Within DFT (r2SCAN), BaCu₂SnS₄ (space group P3₁21) is found to have an rms thermal displacement of Ba atoms parallel to c at 298 K of 0.101 Å, a root mean square atomic displacement (Ba, ⊥ c, 298 K) of 0.108 Å, an rms thermal displacement of Cu atoms parallel to c at 298 K of 0.132 Å, a root mean square atomic displacement (Cu, ⊥ c, 298 K) of 0.127 Å, an rms thermal displacement of Sn atoms parallel to c at 298 K of 0.092 Å and a root mean square atomic displacement (Sn, ⊥ c, 298 K) of 0.093 Å.
Within DFT (r2SCAN), Nb₂NiOsSn₂ (space group I4̄2d) is found to have an EFG tensor eigenvalue Vzz for Nb of 4.43 ×10²¹ V/m², an electric field gradient asymmetry η at the niobium nucleus of 0.95, an absolute value of eQV_zz/h at the niobium nucleus of 34.3 MHz, a highest ν_NQR(Nb) of 5.27 MHz, an EFG tensor eigenvalue Vzz for Ni of -0.74 ×10²¹ V/m² and an electric field gradient asymmetry η at the nickel nucleus of 0.00.
VMn₂ (space group I4/mmm) was studied in HSE12+SOC (remark: without LO-TO splitting), where its highest Γ-point phonon frequency equals 393 cm⁻¹.
Within DFT (r2SCAN), Ca₂ZrF₈(103) (space group I4̄2m) (remark: perhaps lowered by a distortion) is found to have a surface formation energy of 0.53 J m⁻².